Computed values

According to r2SCAN+U+rVV10, LiFeBr3 (lithium iron bromide) (space group Ama2) has a theoretical band-gap energy of 3.1 eV.